Computed values

crystal	space group	functional	remark	result	measured
AlB2LuO6	R-3, #148	r2SCAN, harmonic	-	ratio of upper to lower edge energy of the lowest-energy phonon gap with the r2SCAN meta-GGA (taken as 1 if gapless) 1.11; zero-point vibrational energy (ZPVE) from the r2SCAN meta-GGA 104.0 meV atom⁻¹; r²SCAN-calculated S_vib at 298 K 134 J/(mol K)	-
Zr2AgGe2	P4/mbm	DFT (r2SCAN)	-	convex hull distance ΔE_hull 112 meV atom⁻¹; cohesive energy per atom 4.99 eV/atom; DOS at the Fermi level 0.30 per eV per atom; bare linear specific-heat coefficient γb 3.50 mJ/(mol K²); density ρ 7.80 g cm⁻³	-
SSe2Ti2	R-3m, #166	r2SCAN+rVV10	-	convex hull distance ΔE_hull 73 meV atom⁻¹; cohesive energy per atom 5.07 eV/atom; DOS at the Fermi level 0.40 per eV per atom; bare linear specific-heat coefficient γb 4.65 mJ/(mol K²); density ρ 4.96 g cm⁻³	-
BaCuS4U	P21/m, #11	DFT (r2SCAN)	-	convex hull distance ΔE_hull 34 meV atom⁻¹; cohesive energy per atom 4.91 eV/atom; DOS at the Fermi level 0.13 per eV per atom; bare linear specific-heat coefficient γb 2.10 mJ/(mol K²); density ρ 5.89 g cm⁻³; formation energy per atom including spin-orbit coupling -1.590 eV/atom	-
AlCu	Pnma, #62	DFT (r2SCAN)	-	Cv (T = 50 K) 9.6 J/(mol K); Cv (T = 100 K) 25.8 J/(mol K); Cv (T = 200 K) 40.8 J/(mol K); Cv (T = 298 K) 45.4 J/(mol K); Cv (T = 600 K) 48.8 J/(mol K); Cv (T = 1000 K) 49.4 J/(mol K)	AlCu (C2/m): heat capacity 48.2 J/(mol K) (298 K)
amorphous La59Al31Hf10 oxide	-	r2SCAN+rVV10	a learned potential made the glass	phonon entropy Sph (T = 300 K) 2.69 k_B per atom; zero-point energy 63.3 meV atom⁻¹	-
CoCu5Pt2	I4/mmm, #139	PBEsol+DMFT	-	coefficient of the T-linear term in the electronic heat capacity 53.008 mJ/(mol K²)	-
AgF6Ta	P-31c, #163	DFT (r2SCAN)	-	S_vib at 50 K 57.6 J/(mol K); S_vib at 100 K 116.8 J/(mol K); S_vib at 200 K 204.8 J/(mol K); S_vib at 298 K 268.8 J/(mol K); S_vib at 600 K 395.2 J/(mol K); S_vib at 1000 K 493.6 J/(mol K)	-
Ca3Ga2O12SiSn2	I41/acd, #142	DFT (r2SCAN)	-	S_vib at 50 K 14 J/(mol K); S_vib at 100 K 70 J/(mol K); S_vib at 200 K 216 J/(mol K); S_vib at 298 K 346 J/(mol K); S_vib at 600 K 640 J/(mol K); S_vib at 1000 K 880 J/(mol K)	-
YO	R-3m	DFT (r2SCAN)	-	S_vib at 50 K 3.2 J/(mol K); S_vib at 100 K 13.0 J/(mol K); S_vib at 200 K 33.0 J/(mol K); S_vib at 298 K 48.8 J/(mol K); S_vib at 600 K 80.8 J/(mol K); S_vib at 1000 K 105.6 J/(mol K)	-
Eu6O12Ta	R-3, #148	DFT (r2SCAN)	-	convex hull distance ΔE_hull 0.0 meV atom⁻¹; cohesive energy per atom 6.04 eV/atom; DOS at the Fermi level 0.48 per eV per atom; bare linear specific-heat coefficient γb 21.7 mJ/(mol K²); density ρ 7.91 g cm⁻³; formation energy per atom including spin-orbit coupling -3.161 eV/atom	-
Ba2Ag3In4Al	P-4m2	DFT (r2SCAN)	-	convex hull distance ΔE_hull 52 meV atom⁻¹; cohesive energy per atom 2.96 eV/atom; DOS at the Fermi level 0.47 per eV per atom; bare linear specific-heat coefficient γb 11.1 mJ/(mol K²); density ρ 6.72 g cm⁻³	-